DFT results

According to r²SCAN, MAX-phase Ti2GaN has a slope of wavenumber versus pressure for the highest mode at the Brillouin zone centre of 4.42 cm⁻¹ per GPa, a Gruneisen parameter of the highest-frequency Gamma-point phonon of 1.27, a pressure coefficient of the highest-frequency Raman mode of 2.37 cm⁻¹ per GPa, a minimum Grüneisen parameter of zone-center modes above 50 cm⁻¹ of 1.10, a bulk modulus K under hydrostatic loading of 172 GPa and a highest Γ-point phonon frequency without LO–TO splitting of 600 1/cm.
According to HSE, PbGe2SeTe2 (P3m1) has a computed VBM–CBM gap of 0.94 eV.
At the r²SCAN level, Eu2MgH6 (P-3m1) shows an E_f of -0.55 eV per atom.
According to r2SCAN+U, rhombohedral CdCoF6 (R-3, rhombohedral) has a V_zz(F) of 19.1 ×10²¹ V/m² and an asymmetry parameter η of the F EFG tensor of 0.12.
According to SOGGA11, a silicon-for-phosphorus substitution (SiP) (site 2 of 2) in rhombohedral In6NP4As (R3, rhombohedral) (1 in 8) (remark: doubtful: it includes the strain energy of another functional's geometry) has a substitutional energy of 1.77 eV.
At the r²SCAN level, the neutral silicon vacancy (VSi) in CrB-type ZrSi (Si-rich) shows a formation energy before relaxation of 2.96 eV and a change in net magnetic moment of 0.0 μB.
At the PBEsol + SOC level, orthorhombic TaPt2 (Cmcm, orthorhombic) shows a room-temperature resistivity of 27.0 uOhm cm.
At the r2SCAN+U shifted to the HSE06 gap level, Mn3Fe3Te2O16 (P1) shows a refractive index in the long-wavelength limit of 2.20, an electronic dielectric constant of 4.85, an optical constant n at 589 nm of 2.33, an optical birefringence (λ → ∞) of 0.124, a birefringence value (Δn) at λ = 589 nm of 0.170 and a direct absorption edge (α = 1 μm⁻¹) of 2.55 eV.